Within DFT (r2SCAN), Na₈P₈O₂₄·6H₂O in P1̄ is found to have an elastic constant C44 of 16.4 GPa, an elastic constant C55 of 16.0 GPa, an elastic constant C66 of 20.4 GPa, an elastic constant C14 of -2.0 GPa, an elastic constant C15 of 1.1 GPa and an elastic constant C16 of -2.5 GPa.
Ag2 Mg1 P2 S6 in C2/c was studied in r2SCAN+rVV10, where its elastic constant C44 equals 7.1 GPa, its elastic constant C55 equals 8.3 GPa, its elastic constant C66 equals 32.7 GPa, its elastic constant C15 equals -0.6 GPa, its elastic constant C25 equals 0.0 GPa and its elastic constant C35 equals 1.0 GPa.
Within DFT (r2SCAN), the hafnium aluminum germanide Hf₄AlGe in I422 is found to have an elastic constant C11 of 214 GPa, an elastic constant C12 of 88.9 GPa, an elastic constant C13 of 77.0 GPa, an elastic constant C33 of 258 GPa, an elastic constant C44 of 106 GPa and an elastic constant C66 of 77.0 GPa.
the zinc beryllium sulfide ZnBeS₂ in Cm was studied in DFT (r2SCAN), where its elastic constant C44 equals 58.0 GPa, its elastic constant C55 equals 51.6 GPa, its elastic constant C66 equals 38.1 GPa, its elastic constant C15 equals 4.9 GPa, its elastic constant C25 equals 11.9 GPa and its elastic constant C35 equals -18.0 GPa.
the gold vanadium telluride AuV₂Te₆ in C2/m was studied in r2SCAN+rVV10, where its elastic constant C44 equals 21.1 GPa, its elastic constant C55 equals 24.0 GPa, its elastic constant C66 equals 18.6 GPa, its elastic constant C15 equals -2.4 GPa, its elastic constant C25 equals 0.2 GPa and its elastic constant C35 equals 8.8 GPa.
the ytterbium indium sulfide YbIn₂S₄ in Cccm was studied in DFT (r2SCAN), where its elastic constant C44 equals 11.4 GPa, its elastic constant C55 equals 17.8 GPa and its elastic constant C66 equals 14.0 GPa.
the strontium nickel manganese nitride Sr₈NiMn₂N₈ in C2/m was studied in DFT (r2SCAN), where its elastic constant C46 equals 3.8 GPa.
La4PtTe2S in P2/m was studied in r2SCAN+rVV10, where its elastic constant C11 equals 95.5 GPa, its elastic constant C12 equals 42.5 GPa, its elastic constant C13 equals 45.9 GPa, its elastic constant C22 equals 109 GPa, its elastic constant C23 equals 52.9 GPa and its elastic constant C33 equals 97.2 GPa.